r2SCAN meta-GGA run on WCr2Al (Fm-3m, No. 225) finished: CIE 1976 lightness = 76, colour parameter a* = 2, b* = -9, CIELAB chroma C* = 9
r2SCAN meta-GGA run on WMo3 (P4/mmm, No. 123), (0 0 1)-oriented surface, top layer a half-occupied layer of Mo, then Mo and W finished: work function = 2.99 eV